cubic intermetallic CeMgNi₄ (space group F-43m) by r²SCAN → volume increase per H atom 4.0 Å³